Q: What does DFT-r2SCAN give for TiCuZn in P4/nmm, No. 129?
A: The Cu–Zn nearest-neighbor distance is 2.52 Å and the Ti–Cu nearest-neighbor distance is 2.67 Å.

Q: What does DFT-r2SCAN give for yttrium hypocarbide (Y2C) in Fd-3m, No. 227?
A: The Y–C nearest-neighbor distance is 2.49 Å.

Q: What does DFT-r2SCAN give for Ba2RhZn3 in Fmmm, No. 69?
A: The Rh–Zn nearest-neighbor distance is 2.50 Å, the Ba–Rh nearest-neighbor distance is 3.33 Å and the Ba–Zn nearest-neighbor distance is 3.41 Å.

Task: estimate the r2SCAN+rVV10 result for C8H16N2O4 in P21, No. 4.
Answer: H–O nearest-neighbor distance 1.00 Å, H–N nearest-neighbor distance 1.02 Å, C–H nearest-neighbor distance 1.09 Å and C–O nearest-neighbor distance 1.23 Å